[DFT-LDA] Cu3N [Pm-3m, No. 221], Cr_Cu center, 2.08% Cr doping (remark: doubtful: the moment doesn't fit the electron count, so bands are partly filled on this k-mesh): total spin magnetic moment of the cell = 4.894 μB, largest local magnetic moment (spin contribution) = 4.079 μB
[r²SCAN] BaTiS3 [Pnma, No. 62]: average electron effective mass = 0.32 m_0
[r²SCAN] Sc2Au6In [C2/m]: heat of formation = -0.62 eV/atom
[r²SCAN] Cu4AgAl3 [Pmma, No. 51]: Cu 3d PDOS per atom integrated over occupied states = 9.7, band center ε_3d − EF of occupied Cu states = -3.72 eV, Ag 4d PDOS per atom integrated over occupied states = 9.8, band center ε_4d − EF of occupied Ag states = -5.75 eV, Al 3p PDOS per atom integrated over occupied states = 2.7, band center ε_3p − EF of occupied Al states = -4.20 eV
[r²SCAN] La5Ag4Ga [P4/mmm, No. 123]: electron spin polarisation at εF = 11 %
[r2SCANh] BaNb2O6 [Pbam, No. 55]: high-frequency relative permittivity = 4.60, lowest optical phonon frequency ω_opt(Γ) = 39 cm^-1, highest zone-centre phonon wavenumber with the longitudinal-optical (LO) correction = 862 cm^-1
[r²SCAN] ZrNbSnC [P-3m1, No. 164]: average interband contribution to Im(ε) in the 800–2500 nm range = 33
[r2SCAN+rVV10] BaInSb [Cm, No. 8]: distance between the nearest indium and antimony atoms = 2.96 Å, distance between the nearest barium and indium atoms = 3.45 Å, distance between the nearest barium and antimony atoms = 3.50 Å
[MACE-MPA-0 (machine-learned potential)] Ti4Nb3 [P21/m], neutral Nb vacancy (site 1 of 3), 28-atom cell, Nb-rich: defect formation energy = 1.91 eV
[HSE] Ti2Si5C7 [R3m, No. 160]: heat of formation = -0.22 eV/atom
[r2SCAN+rVV10] SrCoP [P4/nmm, No. 129]: heat of formation = -0.81 eV/atom
[r2SCAN with HSE06 band edges] ScGa7N8 [Cm, No. 8], Ga_Sc center, in the growth limit that most favours this defect (remark: Its formation energy is below zero at every Fermi level, so either the crystal takes up this defect in bulk, or a competing phase that would limit it isn't listed): defect formation energy at the valence band maximum (q = 0) = -1.23 eV
[HSE06 + SOC] Cu2SnS3 [Cmc21, No. 36], n-type carriers: peak τ-scaled power factor σS²/τ at 600 K under the constraint abs(S) ≥ 100 μV K⁻¹ = 3.8 ×10¹⁰ W/(m K² s), peak τ-scaled power factor σS²/τ at 900 K under the constraint abs(S) ≥ 100 μV K⁻¹ = 14 ×10¹⁰ W/(m K² s)
[r²SCAN] In7GaAs4Bi4 [Pm, No. 6], +0.5% uniaxial deformation along [010]: strain energy = 0.141 meV/atom, σ (uniaxial, tension positive) = 0.278 GPa
[SevenNet-l3i5 (machine-learned potential)] YScPd2 [Fm-3m, No. 225], (110)-oriented surface, thickness t = 4.8 Å: specific surface energy = 0.59 J m-2
[r2SCAN + SOC] LaNb7O12 [P21/c], electrons (remark: The undoped crystal's own electrons and holes change the coefficient by 10 μV/K or more up to 10¹⁹ per cm³ at 600 K and up to 10²⁰ at 900 K, and the second set's often at heavier doping and lower temperature too. Those values hang on the gap, and on giving electrons and holes the same relaxation time. r2SCAN usually makes a gap too narrow. In the DFT code and without spin-orbit coupling, HSE06 gives these bands a gap of 1.21 eV): thermoelectric power (TEP) at 600 K with doping of 1e+18 per cubic centimetre = -214 uV/K, thermoelectric power (TEP) at 600 K with doping of 1e+19 per cubic centimetre = -460 uV/K, thermoelectric power (TEP) at 600 K with doping of 1e+20 per cubic centimetre = -280 uV/K, thermoelectric power (TEP) at 600 K with doping of 1e+21 per cubic centimetre = -80 uV/K
[MS2] V3Ta2Al [P4/mmm, No. 123]: theoretical energy band gap = 0.00 eV
[r²SCAN] BaAu2O4 [I41/a]: electron polaron coupling constant α = 2.63, electron polaron stabilization energy = 87 meV, m*_pol (electron) = 4.2 m_0, mean longitudinal optical phonon energy = 32 meV
[r²SCAN] MnPd12In3 [P4/mmm]: Mn 3d PDOS at EF (states/eV/Mn atom) = 0.21, Pd 4d PDOS at EF (states/eV/Pd atom) = 0.70, In 5s PDOS at EF (states/eV/In atom) = 0.16, In 5p PDOS at EF (states/eV/In atom) = 0.14
[r²SCAN] scheelite-type SrMoO4 [I41/a, No. 88], (001) biaxial strain, ε = +0.75%: wavenumber of the lowest-lying optical phonon at the Brillouin zone centre (negative if imaginary) = 98.90 cm^-1, mean electronic dielectric constant ε∞ = 3.441, mean long-wavelength refractive index = 1.855, Δn (ne − no) = 0.000 [observed: unstrained SrMoO4 (scheelite, I41/a): refractive index 1.94 (single crystal)]
[r²SCAN] TaFe3B2 [P6/mmm, No. 191]: width of the hyperbolic frequency range = 0.00 eV, average interband contribution to Im(ε) in the 800–2500 nm range = 58
[r2SCAN+rVV10] C10H6N8 [P21/c, No. 14]: hole effective mass along the b axis = 4.3 m_0, hole effective mass at 18° from the a* axis = 47 m_0
[r2SCAN+rVV10] vacancy-ordered double perovskite Cs2HfCl6: distance between the nearest hafnium and chlorine atoms = 2.45 Å, distance between the nearest cesium and chlorine atoms = 3.64 Å
[r2SCAN+U] Fe(SeO4)F [C2/c, No. 15], 300 K: force from third-order IFCs as % of that from second-order IFCs at classical thermal displacements = 16, four-phonon percentage of the total scattering rate of heat-carrying phonons = 19, wave-like tunneling share of κL in percent = 11
[r2SCAN+U and HSE06] K2CrOF5 [Cmcm, No. 63]: total (electronic + ionic) dielectric constant = 5.7
[r2SCAN+U] SrCaCoF6 [P-31c]: hydrostatic pressure coefficient of the energy gap = -9.0 meV/GPa, theoretical band-gap deformation potential dE_g/d ln V = 0.55 eV, theoretical V(∂Eg^dir/∂V) = 0.47 eV, normalized volume derivative of the magnetic moment, (V/M)(dM/dV) = 0.00, bulk modulus B = 61.8 GPa
[r2SCAN+U] CrSnO(BO3) [Pnma, No. 62]: hull distance = 0.0 meV/atom, crystal density = 4.86 g/cm³, formation energy E_f calculated with spin–orbit coupling (SOC) = -2.251 eV/atom
[HSE] wurtzite MgTe [P63mc]: heat of formation = -1.04 eV/atom [observed: formation enthalpy -209.2 kJ/mol (wurtzite, 298 K)]
[r²SCAN] MoIr2 [I41/amd, No. 141], (001)-oriented surface, thickness t = 11.5 Å: E_vac − EF = 5.07 eV
[r2SCAN+DMFT at 600 K with a fixed double counting] B2 RuAl: percentage of magnetic-ion-derived states at the poorer edge of the DMFT gap Eg, reported as 0 if Eg is zero or set by a wide band = 0.00 %
[GGA-PBEsol] MgBeZn2S4 [R3m]: theoretical energy band gap = 2.65 eV
[r²SCAN] HfCo4Rh [F-43m]: electric field gradient Vzz at Hf = 0.00 ×10²¹ V/m², electric field gradient Vzz at Co = -3.99 ×10²¹ V/m², EFG asymmetry (Co) = 0.00, magnitude of CQ(Co) = 40.5 MHz, maximum cobalt nuclear quadrupole resonance (NQR) frequency = 8.68 MHz, electric field gradient Vzz at Rh = 0.00 ×10²¹ V/m²